Simulation summary

Q: What does PET-OMat-S (machine-learned potential) give for LaPd2Sb2 (P4/nmm)?
A: The unit-cell volume (Z = 2) is 232.7 Å³ and the volume per atom is 23.27 Å³.

Task: estimate the PBEsol result for LaScO3 (lanthanum scandate) (P3m1).
Answer: unit-cell volume 201.6 Å³ and number of atoms in the cell 15

Q: What does PET-MAD-S 1.6 (machine-learned potential) give for ZrPdIn2 (P4/mmm)?
A: The unit-cell volume is 78.24 Å³ and the number of atoms in the cell is 4.

Task: estimate the rev-vdW-DF2 result for HgCl2 (mercuric chloride) (P42/nmc).
Answer: unit-cell volume (Z = 2) 168.0 Å³

Q: What does HSE06 give for In4NSb3 (Amm2)?
A: The unit-cell volume is 467.5 Å³ and the number of atoms in the cell is 16.

Task: estimate the PBEsol result for thortveitite-type indium disilicate.
Answer: unit-cell volume (22 atoms) 265.2 Å³

Task: estimate the PBE result for Re2MoO9 (Cmmm).
Answer: unit-cell volume (24 atoms) 361.8 Å³

Task: estimate the r2SCAN+rVV10 result for Be2SbO3F (R3).
Answer: unit-cell volume (hexagonal axes, 21 atoms) 247.4 Å³ and volume per atom 11.78 Å³

Task: estimate the SOGGA result for TaNbAsP (Pc).
Answer: unit-cell volume 129.2 Å³ and number of formula units Z 2

Task: estimate the r2SCAN+U result for CeNb2O6 (Pbcn).
Answer: unit-cell volume 469.8 Å³, number of formula units Z 4 and volume per atom 13.05 Å³

Task: estimate the PBEsol result for ScAuO2 (P63/mmc).
Answer: unit-cell volume (8 atoms) 108.3 Å³

Task: estimate the r2SCAN+rVV10 result for LiRh4As2 (R-3m).
Answer: unit-cell volume (hexagonal axes, Z = 3) 287.3 Å³ and volume per atom 13.68 Å³

Q: What does HSE06 give for Cu2GeSSe2 (Cmc21)?
A: The unit-cell volume is 498.0 Å³, the number of formula units Z is 4 and the volume per atom is 20.75 Å³.

Task: estimate the PBE result for fcc palladium.
Answer: unit-cell volume (4 atoms) 61.78 Å³

Q: What does r2SCAN-L give for Ti4Si2CN (P-3m1)?
A: The unit-cell volume is 100.8 Å³ and the number of formula units Z is 1.

Q: What does PET-MAD-S 1.6 (machine-learned potential) give for ordered ZnTe0.25Se0.75 (P-43m)?
A: The unit-cell volume is 193.2 Å³ and the number of atoms in the cell is 8.

Q: What does PBEsol give for PbCdSn2Se4 (C2/m)?
A: The unit-cell volume (Z = 2) is 414.8 Å³.

Q: What does PBEsol give for Ru4Zn3NiP4 (P-43m)?
A: The unit-cell volume is 164.6 Å³ and the number of formula units Z is 1.

Q: What does r2SCAN give for SmCd3 (P63/mmc)?
A: The unit-cell volume is 389.8 Å³ and the number of formula units Z is 4.

Q: What does r2SCAN+rVV10 give for La2HfSe5 (Pnma)?
A: The unit-cell volume (32 atoms) is 787.8 Å³.

Task: estimate the revPBE+D3 result for tetragonal CsAuCl3 perovskite (I4/mmm).
Answer: unit-cell volume 621.2 Å³ and number of formula units Z 4

Q: What does r2SCAN give for ZnPS3 (I41)?
A: The unit-cell volume is 1811 Å³ and the number of formula units Z is 8.

Q: What does PBE give for ordered HfSn0.5Si0.5O4 (Cmm2)?
A: The unit-cell volume (24 atoms) is 274.1 Å³.

Task: estimate the WC result for ordered Ba0.5Sr0.5Mg2As2 (C2/m).
Answer: unit-cell volume (20 atoms) 518.0 Å³

Q: What does r2SCAN give for TaNbV2C3 (R3m)?
A: The unit-cell volume (hexagonal axes) is 233.7 Å³ and the number of atoms in the cell is 21.

Task: estimate the r2SCAN result for YbZnF4 (I41/a).
Answer: unit-cell volume (Z = 4) 317.0 Å³

Q: What does optB88-vdW give for CsMgZn3As3 (Pmm2)?
A: The unit-cell volume is 198.7 Å³ and the number of formula units Z is 1.

Task: estimate the AM05 result for MoPt (Pmma).
Answer: unit-cell volume 59.12 Å³ and number of formula units Z 2

Task: estimate the PET-OMAD-S (machine-learned potential) result for Y2Sc2AlN5 (Immm).
Answer: unit-cell volume (Z = 2) 240.5 Å³

Q: What does MACE-MPA-0 (machine-learned potential) give for Zn2AsBr (R3m)?
A: The unit-cell volume (hexagonal axes, 12 atoms) is 335.7 Å³.

Task: estimate the PET-OMat-S (machine-learned potential) result for Cs3RbAu2HCl (Pm).
Answer: unit-cell volume (Z = 1) 351.4 Å³

Q: What does PET-MAD-S 1.6 (machine-learned potential) give for Au3Bi (Pmmn) (remark: doubtful: it relaxed to a cell whose proportions differ from the given one's by over 8%)?
A: The unit-cell volume is 169.1 Å³ and the number of formula units Z is 2.